Computed values

Within PBE, LaNi2P2 (space group I4/mmm, tetragonal) is found to have a unit cell volume (Z = 2) of 155.2 Å³. BiPaPuO6 (space group C2/m) was studied in HSE06, where its unit cell volume (36 atoms) equals 482.0 Å³.